{"formula": "TiTaBi", "sg": "P4/nmm", "xc": "r²SCAN+rVV10", "absorption cross section per unit volume of a small sphere in water from 400 to 700 nm [μm²/μm³]": 13, "absorption cross section per unit volume of a small sphere in water from 700 to 1350 nm [μm²/μm³]": 5.3}
{"formula": "olivine FePO4", "sg": "Pnma", "xc": "r²SCAN+U", "net spin moment [μB/atom]": 0.00}
{"formula": "La₂YSnN", "sg": "P4/mmm, #123", "case": "recoil-free γ-ray resonance absorption by tin-119", "xc": "r²SCAN+rVV10", "isomer shift (IS) at the Sn site relative to CaSnO₃ or SnO₂ [mm/s]": 1.75, "Sn Mössbauer ΔE_Q [mm/s]": 0.63, "zz component of the Sn electric-field-gradient tensor in its principal axis system [×10²¹ V/m²]": -7.63, "Sn quadrupolar asymmetry parameter η_Q": 0.00}
{"formula": "film of Ag (111) on BeS (100), coincidence cell 2", "xc": "r²SCAN+rVV10", "shortest nearest-neighbor distance across the interface [angstrom]": 2.41, "interface dipole [eV]": -0.292}
{"formula": "YAuSi₂", "sg": "Cmcm, #63", "xc": "r2SCAN", "ρλ figure of merit along the worst transport axis [×10⁻¹⁶ Ω m²]": 21.0}
{"formula": "Y₂CoIr", "sg": "Fm-3m, #225", "xc": "r²SCAN with spin–orbit coupling", "orbital contribution to the Co magnetic moment with spins oriented along the c axis [μB]": 0.038, "orbital contribution to the Ir magnetic moment with spins oriented along the c axis [μB]": 0.048, "m_orb(Co) for M ∥ a [μB]": 0.047}
{"formula": "CrRuRh2", "sg": "I4/mmm", "case": "99Ru Mössbauer spectrum", "xc": "r2SCAN", "isomer shift at Ru nuclei with respect to a metallic Ru absorber [mm/s]": -0.01, "quadrupolar coupling constant at the Ru nucleus [mm/s]": -0.03, "zz component of the Ru electric-field-gradient tensor in its principal axis system [×10²¹ V/m²]": -0.44, "Ru quadrupolar asymmetry parameter η_Q": 0.00}
{"formula": "RbCoO₂", "sg": "C2/c, #15", "xc": "r²SCAN+U", "B_0 [GPa]": 48}
{"formula": "film of TiSi₂ (001) [Cmcm] on PdSe (100)", "xc": "r²SCAN+rVV10", "shortest nearest-neighbor distance across the interface [angstrom]": 2.30, "interface dipole [eV]": -0.70}
{"formula": "Mg3Pd2Ag2", "sg": "C2/m", "xc": "r2SCAN", "absorption cross section per unit volume of a small sphere in water from 400 to 700 nm [μm²/μm³]": 36, "absorption cross section per unit volume of a small sphere in water from 700 to 1350 nm [μm²/μm³]": 1.8}
{"formula": "BaZn₂Ge₂", "sg": "I4/mmm, #139", "xc": "r2SCAN", "free-carrier plasma frequency [eV]": 3.35, "root mean square (RMS) electron velocity on the Fermi surface [×10⁵ m/s]": 7.93, "resistivity–mean free path product (ρλ) [×10⁻¹⁶ Ω m²]": 36.3, "lowest plasma frequency ω_p [eV]": 2.67, "Drude plasma energy (maximum over directions) [eV]": 3.64, "ρ × λ (best axis) [×10⁻¹⁶ Ω m²]": 32.0}
{"formula": "Cm2GeCl2", "sg": "P-3m1", "xc": "r²SCAN+rVV10", "net magnetic moment [μB per formula unit]": 0.00}
{"formula": "Mo₆RuAg", "sg": "Pm-3, #200", "xc": "PET-OMat-S (machine-learned potential)", "B_0 [GPa]": 234}
{"formula": "Sc₃Zn₂In₄", "sg": "C2/m, #12", "xc": "r2SCAN", "B_0 [GPa]": 76}
{"formula": "Na₂ZrSb₂Se₆", "sg": "C2/m, #12", "xc": "r²SCAN+rVV10", "m_e* (DOS) [m₀]": 3.4, "CB effective density of states at 300 K [cm^-3]": 1.5e+20, "energy separation to the next conduction band [eV]": 0.10, "hole effective mass [m₀]": 0.28, "m*_DOS,h [m₀]": 0.88, "N_V (300 K) [cm^-3]": 2.1e+19}
{"formula": "PdPt2Sn4", "sg": "R-3m", "xc": "r2SCAN", "optical reflectivity R at 450 nm [%]": 57, "optical reflectivity R at 550 nm [%]": 54, "optical reflectivity R at 633 nm [%]": 59, "optical reflectivity R at 650 nm [%]": 59}